Calculations on PdAl2 (Fm-3m) with LDA yield a D(E) averaged from about 0.2 eV below to about 0.2 eV above E_F of 0.378 states/eV per atom and a Fermi velocity averaged over the Fermi surface of 10.68 10⁵ m/s.